Calculated properties

| compound | symmetry | system | functional | remark | result |
|---|---|---|---|---|---|
| orthorhombic Sr₂TaNO₃ | Cmcm | under biaxial strain of -2.4% in the (010) plane | PBEsol | doubtful: two programs disagree under PBEsol | strain-induced change in total energy 14.35 meV per atom |
| monoclinic SnGeSSe | P2₁/m | under biaxial strain of +2% in the (001) plane | r2SCAN+rVV10 | - | strain-induced change in total energy 4.639 meV per atom; average in-plane stress (tensile positive) 1.549 GPa |
| rhombohedral Pb₃Sn₂SSe₄ | R3m | -4.5% biaxial (0001) strain at constant perpendicular cell length | r²SCAN | - | strain-induced change in total energy 46.40 meV per atom; average in-plane stress (tensile positive) -6.392 GPa |
| orthorhombic Ta₃Co₅ | Cmmm | uniaxially strained by -3.6% along [010] | EAM (force field) | doubtful: it relaxed to a cell whose proportions differ from the given one's by over 8% | strain-induced change in total energy 4.879 meV per atom; σ (uniaxial, tension positive) -3.298 GPa |
| HfSnS2Se2 | Cm | -1.5% uniaxial strain along [001] | r2SCAN+D3(BJ)-ATM | - | strain-induced change in total energy 1.684 meV per atom; σ (uniaxial, tension positive) -1.455 GPa |
| rhombohedral Zr₃TaC₂N₂ | R-3m | under biaxial strain of +2% in the (0001) plane | PET-OMat-S (machine-learned potential) | - | strain-induced change in total energy 13.23 meV per atom; average in-plane stress (tensile positive) 8.595 GPa |
| rhombohedral ordered Cd₀.₂₅Hg₀.₇₅S | R3m | +2.4% [11-20] uniaxial strain, lateral dimensions fixed | r²SCAN | - | strain-induced change in total energy 3.855 meV per atom; σ (uniaxial, tension positive) 2.044 GPa |
| Au | Fm-3m | +3% uniaxial strain along [110], other dimensions held | AM05 | doubtful | strain-induced change in total energy 8.946 meV per atom |
| Cu2HgSnS4 | I-42m | +2% uniaxial strain along [110], other dimensions held | r2SCAN+SOC | - | strain-induced change in total energy 3.007 meV per atom; σ (uniaxial, tension positive) 2.239 GPa |
| rhombohedral MgCdZn₂S₄ | R3m | -3.6% [11-20] uniaxial strain, lateral dimensions fixed | LDA | - | strain-induced change in total energy 9.518 meV per atom; σ (uniaxial, tension positive) -4.173 GPa |
| Cd4Hg2S4TeSe | P1 | +4.5% biaxial strain in the (001) plane | r²SCAN | - | strain-induced change in total energy 28.04 meV per atom; average in-plane stress (tensile positive) 3.580 GPa |
| orthorhombic WSnO₄ | Pnna | shear strain of +1.5% between the [001] and [100] directions | PET-OMAD-S+D3(BJ) (machine-learned potential) | - | strain-induced change in total energy 0.601 meV per atom; shear stress 0.912 GPa |
| tetragonal GeSi₂ | I4₁/amd | uniaxially strained by +1% along [100] | r²SCAN | - | strain-induced change in total energy 1.030 meV per atom; σ (uniaxial, tension positive) 1.687 GPa |
| cubic ordered Mg₀.₇₅Hg₀.₂₅S | P-43m | under biaxial strain of +2% in the (110) plane | MACE-MPA-0 (machine-learned potential) | - | strain-induced change in total energy 5.421 meV per atom; average in-plane stress (tensile positive) 1.796 GPa |
| rhombohedral In₆AlSb₇ | R3m | uniaxially strained by -1% along [0001] | PBEsol | - | strain-induced change in total energy 0.755 meV per atom; σ (uniaxial, tension positive) -0.698 GPa |
| rhombohedral In₃GaAlSb₅ | R3m | shear strain of +1.5% between the [0001] and [1-100] directions | HSE12s+SOC | - | strain-induced change in total energy 0.559 meV per atom; shear stress 0.365 GPa |